Simulation summary

| compound | space group | case | method | remark | result |
|---|---|---|---|---|---|
| Cs2AgSnBr5Cl | I4mm | - | PBEsol+D3(BJ) | doubtful: it includes the strain energy of another functional's geometry | enthalpy of formation -1.40 eV/atom |
| LaEr3S6 | P2_1/m | at 600 K | DFT (r2SCAN) | - | cubic force at classical thermal amplitudes (% of harmonic) 24; 100 × τ_4ph⁻¹/τ_total⁻¹ for heat-carrying modes 8; percentage contribution of tunneling to thermal conductivity 15 |
| defect chalcopyrite zinc gallium telluride | I-4 | V_Zn, in the growth that favours it most | r2SCAN+rVV10 with HSE06 band edges | - | formation energy at the VBM for charge state 0 1.54 eV; formation energy at the VBM for charge state -1 1.76 eV; formation energy at the VBM for charge state -2 2.23 eV |
| SrMnI4 | C2/m | - | r2SCAN+U+rVV10 | - | Bader partial charge averaged over Sr sites 1.52 e; Bader partial charge averaged over Mn sites 1.23 e; Bader partial charge averaged over I sites -0.69 e |
| Zn3In2N4 | P3m1 | - | DFT (r2SCAN) | - | magnetic moment per atom 0.00 Bohr magnetons per atom |
| YAuS2 | C2/c | - | r2SCAN+rVV10 | - | enthalpy of formation -1.47 eV/atom |
| Sc3MoRu4 | P4/mmm | - | HSE12 | - | computed E_gap 0.00 eV |
| CaIrCoSi2 | I-4m2 | neutral V_Si, 25-atom cell, from the pure elements | TM | doubtful: it includes the strain energy of another functional's geometry | formation energy 4.08 eV |
| NaPTeO5 | P-1 | - | DFT (r2SCAN) | - | Fröhlich coupling constant α for electrons 3.84; electron polaron stabilization energy 267 meV; electron polaron mass 3.6 m₀; dimensionless Fröhlich hole–phonon coupling constant 4.86; Eb (hole polaron) 326 meV; average LO phonon energy 66 meV |
| Hg3Te2IBr | C2/m | - | r2SCAN+rVV10 | - | bulk modulus K 23 GPa |
| TiMo | Cmmm | - | DFT (r2SCAN) | - | Mo–Mo nearest-neighbor distance 2.67 angstrom; minimum Ti–Mo interatomic distance 2.76 angstrom; Ti–Ti nearest-neighbor distance 2.78 angstrom |
| K3Sc3TcO8 | R-3m | - | DFT (r2SCAN) | - | electron effective mass in the ab plane 3.7 m₀; electron mass parallel to the c-axis 6.0 m₀ |
| monoclinic gallium monotelluride | - | - | r2SCAN+rVV10 and r2SCAN | - | average LO phonon energy 23 meV |
| V5W4Fe | P4/mmm | - | DFT (r2SCAN) | metallic, and in good metals electrons carry most of the heat | Pugh's ductility index (B/G) 2.77; vl 5.23 km s⁻¹; shear wave velocity 2.58 km s⁻¹; average elastic wave velocity vm 2.90 km s⁻¹; ΘD 357 K; minimum lattice thermal conductivity κ_min 0.99 W/(m·K) |
| Fe7Co4Ga | P4/mmm | (001) surface, slab: large | DFT (r2SCAN) | - | r2SCAN-calculated hydrogen adsorption energy ΔE_H -0.49 eV; r2SCAN-calculated sulfur adsorption energy ΔE_S -3.05 eV; hydrogen adsorption energy minus sulfur adsorption energy with the r2SCAN meta-GGA functional 2.56 eV |
| Ni2CrSe4 | C2/m | - | DFT (r2SCAN) | - | G 32 GPa; elastic modulus 84 GPa |
| NbVFe4 | F-43m | - | r2SCAN+SOC | - | m_orb(Nb) for M ∥ a -0.028 μB; m_orb(V) for M ∥ a -0.067 μB; m_orb(Fe) for M ∥ a 0.054 μB |
| Ca2MgIr3Ga4 | P-4m2 | - | DFT (r2SCAN) | - | atomic volume 18.7 A^3/atom |
| La2Pd4InSb3 | P-4m2 | - | DFT (r2SCAN) | - | Sb 5p orbital occupancy per atom 3.5; barycentre of the filled part of the Sb 5p band referenced to the Fermi energy -3.47 eV |
| Zn2TaN3 | Cmc2_1 | N_i, in equilibrium with the phases into which the crystal would decompose | r2SCAN with HSE06 band edges | - | formation energy at the VBM for charge state -3 12.21 eV |
| CsCr3Se3 | P63/m | - | DFT (r2SCAN) | - | Vzz(Cs) 6.05 ×10²¹ V/m²; cesium electric field gradient (EFG) asymmetry parameter 0.00; absolute value of the nuclear quadrupole coupling constant of cesium 0.502 MHz; highest Cs NQR frequency 0.107 MHz; Vzz(Cr) 2.71 ×10²¹ V/m²; chromium electric field gradient (EFG) asymmetry parameter 0.87 |
| amorphous Si4O5N2 | - | Fe on Si's site, mean over sites | DFT (r2SCAN) | the same calculation in HSE06 failed its lab check in oxides; a learned potential made the glass | (0/+1) defect level above the top of the valence band -0.26 eV; (-1/0) defect level above the top of the valence band 0.85 eV; (-2/-1) defect level above the top of the valence band 3.94 eV |
| Ag3In4 | P6/mmm | - | DFT (r2SCAN) | - | Bader partial charge averaged over Ag sites -0.21 e; Bader partial charge averaged over In sites 0.16 e |
| Rh2GeP | P2_1/c | - | DFT (r2SCAN) | - | color coordinate L* 77; CIELAB red-green coordinate a* -1; CIELAB yellow-blue coordinate b* 3; metric chroma C*ab 3 |
| Cd4At7Cl | P1 | - | PET-MAD-S 1.6 (machine-learned potential) | - | bulk modulus K 11 GPa |
| V4SnGeC2 | P-6m2 | - | DFT (r2SCAN) | - | total spin magnetic moment with spin-orbit coupling 0.49 μB per formula unit |
| MgCd5S6 | P3m1 | neutral Cd vacancy (site 3 of 5), 48-atom cell | r2SCAN+D4 | - | total spin magnetic moment of the cell 1.915 μB; largest on-site spin moment 0.355 μB |
| ordered MgSn0.5Ge0.5N2 | Pmn2_1 | V_Ge | r2SCAN with HSE06 band edges | - | unpaired electron count at charge +4 0.00; unpaired electron count at charge +3 1; unpaired electron count at charge +2 0.00; unpaired electron count at charge +1 1; unpaired electron count at charge 0 0.00 |
| H4SnP2F2 | C2/m | -3% biaxial strain in the (001) plane | rVV10 | - | softest optical mode frequency at q = 0 (negative if unstable) 36.65 1/cm |
| CaGeN2 | I-42d | neutral N vacancy, N-rich | DFT (r2SCAN) | - | formation energy before geometry optimization 3.38 eV; variation of the total magnetic moment 1 μB |
| Y5AuSn3 | P6_3/mcm | - | DFT (r2SCAN) | - | atomic volume 27.0 A^3/atom |
| Al2GeTe | I-42d | - | r2SCAN+rVV10 | - | average self-force constant of Al 130 N/m; average self-force constant of Ge 172 N/m; average self-force constant of Te 113 N/m |